Calculated properties

Mg9AlPd4Cu2 in P1, two solute atoms near each other
functional: r2SCAN meta-GGA
remark: doubtful: the reference from which the result counts may be unsound
binding energy Eb of the defect pair (negative for attraction): 0.085 eV

Ca2La2Ag8Si7Ge in I4/mmm, two solute atoms near each other
functional: PET-OMAD-S (machine-learned potential)
binding energy Eb of the defect pair (negative for attraction): -0.002 eV